tetragonal TaAs (tantalum arsenide) [I41md] by r2SCAN + SOC (remark: The undoped crystal's own electrons and holes change the coefficient by 10 μV/K or more up to 10²⁰ per cm³ at 300 K, up to 10²⁰ at 600 K and up to 10²¹ at 900 K, and the second set's often at heavier doping and lower temperature too. Those values, of which some even have their sign reversed, hang on the overlap, and on giving electrons and holes the same relaxation time. r2SCAN can close a real gap. HSE06 gives these bands no gap) => equilibrium electron-hole pair density of the undoped crystal at room temperature 3.5e+19 cm^-3, equilibrium electron-hole pair density of the undoped crystal at 600 K 1.1e+20 cm^-3, equilibrium electron-hole pair density of the undoped crystal at 900 K 2.2e+20 cm^-3
tetragonal MgPd5S (magnesium palladium sulfide) [P4/mmm] by r2SCAN (remark: metallic, and in good metals electrons carry most of the heat) => bulk/shear modulus ratio 3.01, speed of sound (longitudinal) 4.84 km/s, sound velocity vT (shear mode) 2.32 km/s, average sound velocity 2.61 km/s, Debye temperature θD 314 K, minimum lattice contribution to the thermal conductivity 0.86 W/(m K)
SrHgPaCl6 [P-31c] by r2SCAN+rVV10 => main component Vzz of the EFG tensor at Sr 1.49 ×10²¹ V/m², EFG asymmetry (Sr) 0.00, absolute value of the nuclear quadrupole coupling constant of strontium 11.0 MHz, highest Sr NQR frequency 1.83 MHz, main component Vzz of the EFG tensor at Cl 2.95 ×10²¹ V/m², EFG asymmetry (Cl) 0.50
LaAs2P3 [P21/m] by r2SCAN => interband ε2 at 3 eV 14, interband ε2 at 5 eV 14
monoclinic AgCd2GaSe4 (silver cadmium gallium selenide) [Pm] by r2SCAN+rVV10 => crystal density 5.57 g/cm^3 [experimental value: AgCd2GaSe4 (orthorhombic wurtzite superstructure): density 5.763 g/cm³ (calculated from lattice parameters)]
tetragonal intermetallic Ba2Pd4In3Sn(001) [P-4m2], Pd termination above InSn by r2SCAN => electron work function 4.36 eV
orthorhombic SrCaV2O6 (strontium calcium vanadium oxide) [Pmn21], wavelength: 633, thickness: 10 by r2SCAN => a* -1, CIE b* -17, C*ab 17, solar absorptance of a flat surface 67 %, visible light transmission (VLT) at 10 nm film thickness 92 %, width of the photon-energy interval showing hyperbolic behaviour 0.00 eV
trigonal ordered HfSe1.5S0.5 [P-3m1] by HSE06 + SOC => Seebeck tensor component Saa at 600 K without doping 121 uV/K, Seebeck tensor component Saa at 900 K without doping 22 uV/K, Seebeck tensor component Scc at 600 K without doping 487 uV/K, Seebeck tensor component Scc at 900 K without doping 473 uV/K
Ag2InGaTe2Se2 [C2] by r2SCAN+rVV10 and r2SCAN => C46 -0.1 GPa
C14H9F3N4O [P-1] by r2SCAN+rVV10 => minimum H–N interatomic distance 1.04 Å, minimum C–H interatomic distance 1.08 Å, minimum C–O interatomic distance 1.25 Å, minimum C–N interatomic distance 1.30 Å, N–N nearest-neighbor distance 1.33 Å, minimum C–F interatomic distance 1.34 Å
tetragonal intermetallic Ti4RuPd(101) [P4/mmm], 11.7 Å film by r2SCAN => average distance from each atom to its closest neighbor 2.617 Å, geometric slab thickness excluding atomic radii 10.68 Å, minimum nearest-neighbour distance 2.417 Å
Hf2Ti2C3 [C2/m] by r2SCAN => bare conduction-electron plasma energy Ep 3.58 eV, lowest bare plasma energy over all polarisations 2.30 eV, solar energy absorption of an opaque layer 53 %, luminous transmittance of a 10 nm thick film 31 %, mean imaginary dielectric constant ε₂ due to interband transitions at wavelengths of 800 to 2500 nm 18